Calculated properties

RPBE predicts that the MnCo4Ga3 (001) surface (space group Fmm2, No. 42) (slab: large) has a carbon adsorption energy calculated with the RPBE functional of 1.689 eV, a DFT-RPBE CH3 adsorption energy of 0.67 eV and a difference in adsorption energy (C minus CH3) calculated with the RPBE functional of 1.02 eV.